DFT results

DD-RSH-CAM predicts that the V_S defect in orthorhombic Ag1 In1 S1 Se1 (I2_12_12_1) (remark: further charges may be stable) has a (+2/0) thermodynamic transition level above the valence band edge of 0.67 eV and a (+2/0) thermodynamic transition level below the conduction band edge of 0.97 eV.

DFT-HSE06 predicts that interstitial Si in Ge2SiS4 (P21/c) has a (+2/0) thermodynamic transition level above the valence band edge of 1.57 eV, a (+2/0) thermodynamic transition level below the conduction band edge of 1.47 eV, a (0/−2) thermodynamic transition level above the valence band edge of 1.88 eV and a (0/−2) thermodynamic transition level below the conduction band edge of 1.16 eV.

DFT-HSE06 predicts that the Mg_La defect in tetragonal Ga1 La1 O4 Sr1 (I4mm) (remark: further charges may be stable) has a (0/−1) thermodynamic transition level above the valence band edge of 1.30 eV and a (0/−1) thermodynamic transition level below the conduction band edge of 3.48 eV.

DD-RSH-CAM predicts that the O_i defect in orthorhombic Ba3 O7 Ti2 (Fmm2) has a (+1/0) thermodynamic transition level above the valence band edge of 1.59 eV, a (+1/0) thermodynamic transition level below the conduction band edge of 3.44 eV, a (0/−2) thermodynamic transition level above the valence band edge of 3.19 eV and a (0/−2) thermodynamic transition level below the conduction band edge of 1.84 eV.

DFT-HSE06 gives Li on Zn's site in Zn3BeSe4 (P-43m) (remark: further charges may be stable) a (0/−1) thermodynamic transition level above the valence band edge of 0.15 eV and a (0/−1) thermodynamic transition level below the conduction band edge of 2.84 eV.

r²SCAN with HSE06 band edges gives the Hf_Dy defect in tetragonal Dy1 P1 S4 (I4_1/acd) (Wyckoff site 8a, x = 0, y = 0.25, z = 0.38) (remark: further charges may be stable; 4f levels left out) a (+1/−1) thermodynamic transition level above the valence band edge of 2.37 eV and a (+1/−1) thermodynamic transition level below the conduction band edge of 0.84 eV.

r²SCAN with HSE06 band edges gives F on O's site in HfTiO4 (P2/c) (site 4g at 0.24 0.08 0.59) (remark: further charges may be stable) a (+1/0) thermodynamic transition level above the valence band edge of 3.86 eV and a (+1/0) thermodynamic transition level below the conduction band edge of 0.97 eV.

DFT-HSE06 predicts that the Al_P defect in monoclinic Al2 P4 Sr3 (C2/c) (Wyckoff position 8f (0.12, 0.32, 0.02)) has a (+1/0) thermodynamic transition level above the valence band edge of 0.63 eV, a (+1/0) thermodynamic transition level below the conduction band edge of 1.35 eV, a (0/−1) thermodynamic transition level above the valence band edge of 1.04 eV, a (0/−1) thermodynamic transition level below the conduction band edge of 0.94 eV, a (−1/−2) thermodynamic transition level above the valence band edge of 1.72 eV and a (−1/−2) thermodynamic transition level below the conduction band edge of 0.26 eV.